First-principles data

Sr$_{3}$TeSe$_{2}$ (P$\bar{3}$m1) by r2SCAN+rVV10 => vibrational entropy (50 K) 34.8 J/(mol K), vibrational entropy (100 K) 102.0 J/(mol K), vibrational entropy (200 K) 193.8 J/(mol K), vibrational entropy (298 K) 251.4 J/(mol K), vibrational entropy (600 K) 354.6 J/(mol K), vibrational entropy (1000 K) 430.8 J/(mol K)